Simulation summary

HSE06 run on Pd4AuCuSn4 (Pm) finished: unit cell volume (10 atoms) = 189.0 Å³
r²SCAN+rVV10 run on RbCe2CuTe4 (Cmcm) finished: unit cell volume (Z = 4) = 1095 Å³
r²SCAN run on Co1 Ga1 La1 (Pnma) finished: unit cell volume = 240.8 Å³, number of atoms in the cell = 12
r²SCAN run on Dy(IO3)3 (P21/c) finished: unit cell volume (52 atoms) = 788.8 Å³
r²SCAN+rVV10 run on RbPtGa4Ge2 (P4/mmm) finished: unit cell volume (Z = 1) = 159.5 Å³, volume per atom = 19.94 Å³
r²SCAN run on H2 Hg1 O4 Sn1 (Pmc2₁) finished: unit cell volume (Z = 2) = 177.4 Å³
r²SCAN run on Co1 Cu5 Pd3 Pt1 (Pmm2) finished: unit cell volume = 129.8 Å³, number of atoms in the cell = 10, volume per atom = 12.98 Å³
r²SCAN+rVV10 run on K2 S11 Si5 (P1) finished: unit cell volume (18 atoms) = 408.1 Å³
PBEsol run on GaAl3As3P (R3m) finished: unit cell volume (hexagonal axes) = 532.0 Å³, number of formula units Z = 3
r²SCANh run on ZnY2SiN4 (I-42m) finished: unit cell volume = 224.7 Å³, number of formula units Z = 2
mBEEF run on HfTiPd2W2 (Imm2) finished: unit cell volume = 199.1 Å³, number of formula units Z = 2
LDA run on HfZr3Al2 (P-3m1) finished: unit cell volume = 115.5 Å³, number of formula units Z = 1, volume per atom = 19.25 Å³